First-principles data

We ran DFT (r2SCAN) on Fe2P-type Pd2Ge and found that its compressive thermal stress along a per unit temperature rise in a fixed cell at 300 K is 7.6 MPa/K, its compressive thermal stress along b per unit temperature rise in a fixed cell at 300 K is 7.6 MPa/K and its c-axis thermal pressure coefficient at 300 K is 6.6 MPa/K. We ran DFT (r2SCAN) on WRu3 (P-6m2) and found that its compressive thermal stress along a per unit temperature rise in a fixed cell at 300 K is 6.4 MPa/K, its compressive thermal stress along b per unit temperature rise in a fixed cell at 300 K is 6.4 MPa/K and its c-axis thermal pressure coefficient at 300 K is 7.3 MPa/K. When Sr4PtO6 (R-3c) is calculated with DFT (r2SCAN), the compressive thermal stress along a per unit temperature rise in a fixed cell at 300 K is 3.6 MPa/K, the compressive thermal stress along b per unit temperature rise in a fixed cell at 300 K is 3.6 MPa/K and the c-axis thermal pressure coefficient at 300 K is 3.7 MPa/K. We ran DFT (r2SCAN) on Nb3Se4 (P63/m) and found that its compressive thermal stress along a per unit temperature rise in a fixed cell at 300 K is 1.9 MPa/K, its compressive thermal stress along b per unit temperature rise in a fixed cell at 300 K is 1.9 MPa/K and its c-axis thermal pressure coefficient at 300 K is 2.8 MPa/K. We ran DFT (r2SCAN) on BaZnGe (P63/mmc) and found that its compressive thermal stress along a per unit temperature rise in a fixed cell at 300 K is 2.0 MPa/K, its compressive thermal stress along b per unit temperature rise in a fixed cell at 300 K is 2.0 MPa/K and its c-axis thermal pressure coefficient at 300 K is 2.0 MPa/K. When wurtzite-derived Mg2PN3 is calculated with DFT (r2SCAN), the compressive thermal stress along a per unit temperature rise in a fixed cell at 300 K is 2.5 MPa/K, the compressive thermal stress along b per unit temperature rise in a fixed cell at 300 K is 2.6 MPa/K and the c-axis thermal pressure coefficient at 300 K is 2.1 MPa/K. When MgZn7O8 (P3m1) is calculated with DFT (r2SCAN), the compressive thermal stress along a per unit temperature rise in a fixed cell at 300 K is 1.8 MPa/K, the compressive thermal stress along b per unit temperature rise in a fixed cell at 300 K is 1.8 MPa/K and the c-axis thermal pressure coefficient at 300 K is 1.6 MPa/K.